CaRh2O4 (Pnma), temperature: 300
functional: Boltzmann equation in r²SCAN
mean κ_lat at T = 300 K obtained by solving the phonon Boltzmann equation with r2SCAN force constants: 14.52 W/(m·K)
κ_lat along the lowest-conductivity axis (T = 300 K, BTE, r²SCAN): 7.46 W/(m·K)
κL anisotropy (max/min) at 300 K from the r²SCAN phonon BTE: 3.35
average relative linewidth ⟨Γ/ω⟩ at 300 K from the r2SCAN phonon Boltzmann equation: 1.42 %
fractional contribution of intermode tunnelling to κph at T = 300 K from the phonon Boltzmann equation in r2SCAN: 3.57 %

Nb3Sb2Te5 (No. 217), temperature: 300
functional: Boltzmann equation in r²SCAN+rVV10
mean κ_lat at T = 300 K obtained by solving the phonon Boltzmann equation with r2SCAN force constants: 10.66 W/(m·K)
κ_lat along the lowest-conductivity axis (T = 300 K, BTE, r²SCAN): 10.66 W/(m·K)
κL anisotropy (max/min) at 300 K from the r²SCAN phonon BTE: 1.00
average relative linewidth ⟨Γ/ω⟩ at 300 K from the r2SCAN phonon Boltzmann equation: 0.46 %
fractional contribution of intermode tunnelling to κph at T = 300 K from the phonon Boltzmann equation in r2SCAN: 1.99 %

BeAlB (No. 216), temperature: 300, grain: 1
functional: Boltzmann equation in r²SCAN
remark: without scattering by electrons
mean κ_lat at T = 300 K obtained by solving the phonon Boltzmann equation with r2SCAN force constants: 29.23 W/(m·K)
κ_lat along the lowest-conductivity axis (T = 300 K, BTE, r²SCAN): 29.23 W/(m·K)
κL anisotropy (max/min) at 300 K from the r²SCAN phonon BTE: 1.00
orientationally averaged lattice thermal conductivity κ_lat for 1 nm grains at 300 K from the Boltzmann transport equation with r2SCAN: 1.92 W/(m·K)

Ba3SiTe5 (Pnma), temperature: 300
functional: Boltzmann equation in r²SCAN+rVV10
mean κ_lat at T = 300 K obtained by solving the phonon Boltzmann equation with r2SCAN force constants: 0.39 W/(m·K)
κ_lat along the lowest-conductivity axis (T = 300 K, BTE, r²SCAN): 0.37 W/(m·K)
κL anisotropy (max/min) at 300 K from the r²SCAN phonon BTE: 1.06
average frequency-normalised phonon broadening at 300 K from r2SCAN including dispersion interactions: 4.2 %
off-diagonal share of the phonon thermal conductivity at 300 K (r2SCAN including dispersion interactions): 40 %

Sc3Al5O12 (No. 146), temperature: 300
functional: Boltzmann equation in r²SCAN
mean κ_lat at T = 300 K obtained by solving the phonon Boltzmann equation with r2SCAN force constants: 11.64 W/(m·K)
r2SCAN phonon thermal conductivity κph in the direction of poorest heat conduction at 300 K: 11.4 W/(m·K)
κL anisotropy (max/min) at 300 K from the r²SCAN phonon BTE: 1.06
average relative linewidth ⟨Γ/ω⟩ at 300 K from the r2SCAN phonon Boltzmann equation: 1.33 %
fractional contribution of intermode tunnelling to κph at T = 300 K from the phonon Boltzmann equation in r2SCAN: 6.75 %

beryllium aluminum oxide (No. 227), temperature: 300, grain: 20
functional: Boltzmann equation in r²SCAN
mean κ_lat at T = 300 K obtained by solving the phonon Boltzmann equation with r2SCAN force constants: 34.95 W/(m·K)
κ_lat along the lowest-conductivity axis (T = 300 K, BTE, r²SCAN): 34.95 W/(m·K)
κL anisotropy (max/min) at 300 K from the r²SCAN phonon BTE: 1.00
average relative linewidth ⟨Γ/ω⟩ at 300 K from the r2SCAN phonon Boltzmann equation: 0.55 %
fractional contribution of intermode tunnelling to κph at T = 300 K from the phonon Boltzmann equation in r2SCAN: 2.60 %
direction-averaged κL (r2SCAN, 300 K, 20 nm grains): 12.5 W/(m·K)
experiment: BeAl2O4 (alexandrite, Pnma): thermal conductivity 0.23 W/(cm K) (300 K)

Be2AlF7 (No. 148), temperature: 300, grain: 20
functional: Boltzmann equation in r²SCAN
mean κ_lat at T = 300 K obtained by solving the phonon Boltzmann equation with r2SCAN force constants: 5.51 W/(m·K)
κ_lat along the lowest-conductivity axis (T = 300 K, BTE, r²SCAN): 4.13 W/(m·K)
κL anisotropy (max/min) at 300 K from the r²SCAN phonon BTE: 1.50
average relative linewidth ⟨Γ/ω⟩ at 300 K from the r2SCAN phonon Boltzmann equation: 2.35 %
fractional contribution of intermode tunnelling to κph at T = 300 K from the phonon Boltzmann equation in r2SCAN: 7.54 %
direction-averaged κL (r2SCAN, 300 K, 20 nm grains): 3.6 W/(m·K)

Cs4KGeAs3 (No. 62), temperature: 300
functional: Boltzmann equation in r²SCAN
mean κ_lat at T = 300 K obtained by solving the phonon Boltzmann equation with r2SCAN force constants: 0.25 W/(m·K)
κ_lat along the lowest-conductivity axis (T = 300 K, BTE, r²SCAN): 0.20 W/(m·K)
κL anisotropy (max/min) at 300 K from the r²SCAN phonon BTE: 1.40
mean relative phonon linewidth at 300 K (r2SCAN): 6.7 %
relative coherence contribution to the lattice thermal conductivity at 300 K (r2SCAN): 52 %